{"compound": "Sc2O3", "space_group": "Pbcn", "method": "rigid-ion Morse (force field)", "volume of the unit cell (20 atoms) [Å³]": 227.6}
{"compound": "Ag₈Hf", "space_group": "I4/mmm", "method": "r2SCAN-L", "volume of the unit cell (Z = 2) [Å³]": 325.6}
{"compound": "ThPTe", "space_group": "P4/nmm", "method": "DFT-PBEsol", "volume of the unit cell [Å³]": 152.0, "number of formula units Z": 2}
{"compound": "IrSi₂", "space_group": "C2/m", "method": "DFT-r2SCAN", "volume of the unit cell (Z = 4) [Å³]": 177.4}
{"compound": "Nb2WRh3Al6", "space_group": "Cmmm", "method": "PET-OMat-S (machine-learned potential)", "volume of the unit cell [Å³]": 359.7, "number of atoms in the cell": 24, "volume per atom [Å³]": 14.99}
{"compound": "SnBaK₂I₆", "space_group": "R3", "method": "DFT-HSE06", "volume of the unit cell (hexagonal axes) [Å³]": 1489, "number of atoms in the cell": 30}
{"compound": "AlGe₃N₅", "space_group": "P2₁", "method": "DFT-r2SCAN", "volume of the unit cell [Å³]": 217.4, "number of atoms in the cell": 18}
{"compound": "Sm2Mo2O7", "space_group": "Fd-3m", "method": "DFT-r2SCAN", "volume of the unit cell (88 atoms) [Å³]": 1126, "volume per atom [Å³]": 12.80}
{"compound": "SiSn", "space_group": "R3m", "method": "DFT-r2SCAN", "volume of the unit cell (hexagonal axes) [Å³]": 816.5, "number of formula units Z": 15}
{"compound": "InCuPd₂", "space_group": "P4/mmm", "method": "DFT-r2SCAN", "volume of the unit cell (Z = 1) [Å³]": 60.98}
{"compound": "CuAuRb₂O₄", "space_group": "Amm2", "method": "DFT-PBEsol", "volume of the unit cell (Z = 2) [Å³]": 328.2}
{"compound": "Ba₂MgMo₄O₂₂Se₄", "space_group": "P1", "method": "r2SCAN+U", "volume of the unit cell (33 atoms) [Å³]": 500.3, "volume per atom [Å³]": 15.16}
{"compound": "GaTeI", "space_group": "Pbca", "method": "DFT-r2SCAN", "volume of the unit cell [Å³]": 896.2, "number of formula units Z": 8, "volume per atom [Å³]": 37.34}
{"compound": "In4TeSeS2", "space_group": "P3m1", "method": "DFT (LDA)", "volume of the unit cell (8 atoms) [Å³]": 222.1}
{"compound": "TiHfSi", "space_group": "P4/nmm", "method": "r2SCAN+rVV10", "volume of the unit cell (6 atoms) [Å³]": 101.9, "volume per atom [Å³]": 16.98}
{"compound": "Cu₂ZrGe", "space_group": "Fm3̄m", "method": "rMS-RPBEl", "volume of the unit cell [Å³]": 241.0, "number of formula units Z": 4}
{"compound": "NiPt", "space_group": "R3̄m", "method": "EAM (force field)", "volume of the unit cell (hexagonal axes, 6 atoms) [Å³]": 75.93}
{"compound": "TaPd2Cu", "space_group": "P4/mmm", "method": "EAM (force field)", "volume of the unit cell [Å³]": 61.29, "number of formula units Z": 1}
{"compound": "AlGeSe3", "space_group": "P-31m", "method": "r2SCAN+D4", "volume of the unit cell (Z = 2) [Å³]": 236.3}
{"compound": "CdMgSe₂", "space_group": "P4/mmm", "method": "DFT (LDA)", "volume of the unit cell [Å³]": 83.00, "number of formula units Z": 1}
{"compound": "Au4SnSb", "space_group": "P4mm", "method": "DFT-r2SCAN", "volume of the unit cell (Z = 1) [Å³]": 125.0}
{"compound": "Cu₃NaO₂", "space_group": "Ibam", "method": "r2SCANh", "volume of the unit cell [Å³]": 304.8, "number of atoms in the cell": 24}
{"compound": "Mn₂BaO₃", "space_group": "Immm", "method": "r2SCAN+rVV10", "volume of the unit cell [Å³]": 165.4, "number of formula units Z": 2}
{"compound": "ordered Ga₀.₇₅Al₀.₂₅P", "space_group": "Cm", "method": "GFN1-xTB (tight binding)", "volume of the unit cell [Å³]": 355.2, "number of atoms in the cell": 16}
{"compound": "ScCuSrTe₃", "space_group": "Cmcm", "method": "r2SCAN+rVV10", "volume of the unit cell [Å³]": 660.0, "number of atoms in the cell": 24}
{"compound": "Ni₃VSe₄", "space_group": "P4̄3m", "method": "mBEEF", "volume of the unit cell [Å³]": 159.7, "number of atoms in the cell": 8, "volume per atom [Å³]": 19.96}
{"compound": "Hf₂Se₃", "space_group": "P6₃/mmc", "method": "r2SCAN+rVV10", "volume of the unit cell (10 atoms) [Å³]": 234.5}
{"compound": "TiTaNb2Mo4", "space_group": "R-3m", "method": "DFT-PBEsol", "volume of the unit cell (hexagonal axes) [Å³]": 385.3, "number of formula units Z": 3}
{"compound": "tetragonal AgTmTe₂", "method": "MACE-MPA-0 (machine-learned potential)", "volume of the unit cell (8 atoms) [Å³]": 232.5, "volume per atom [Å³]": 29.06}
{"compound": "BaBrI", "space_group": "F4̄3m", "method": "PET-MAD-S 1.6 (machine-learned potential)", "volume of the unit cell (Z = 4) [Å³]": 518.4}
{"compound": "RhLiO₂", "space_group": "Fd3̄m", "method": "revPBE", "volume of the unit cell (Z = 16) [Å³]": 645.1, "volume per atom [Å³]": 10.08}
{"compound": "RbVF3", "space_group": "Pm-3m", "method": "r2SCAN+U+rVV10", "volume of the unit cell [Å³]": 72.30, "number of formula units Z": 1}